Calculated properties

Q: What does DFT-r2SCAN give for hexagonal close-packed Lu (+2% (11-20) biaxial strain)?
A: The lowest optical-branch frequency at the BZ center (negative for an imaginary mode) is 64.94 cm⁻¹, the EPC constant λ is 0.687 and the electronic mean free path ℓ at 300 K is 2.124 nm.
In experiments on unstrained Lu (P63/mmc), the electron–phonon coupling constant is 0.31.